First-principles data

With r²SCAN+U, we obtain for KCu2H3S2O10 (C2/m) a formation energy per atom of -1.4 eV atom⁻¹.